r²SCAN run on MgAuO2 (No. 65) finished: cell volume V (16 atoms) = 191.8 Å³
r²SCAN run on CaEu2(BO3)2 (R-3m) finished: cell volume V (hexagonal axes) = 423.7 Å³, number of atoms in the cell = 33, volume per atom = 12.84 Å³
r²SCAN run on D03 triiron aluminide finished: cell volume V (Z = 4) = 193.6 Å³
Stillinger-Weber (force field) run on hexagonal cadmium(II) telluride finished: cell volume V = 137.7 Å³, number of atoms in the cell = 4